* MgGeAs2 (magnesium germanium arsenide) [I-42d, #122], (001)-oriented surface, outermost layer half a layer of As, subsurface MgGe, from the bulk band edges: hybrid DFT (HSE06) CBM depth below vacuum 3.97 eV
* ordered YAs0.5Sb0.5, slab cut parallel to the (11-20) plane, about 8 Å thick (on the ordered crystal's own axes): hybrid DFT (HSE06) (remark: doubtful) CBM depth below vacuum 3.72 eV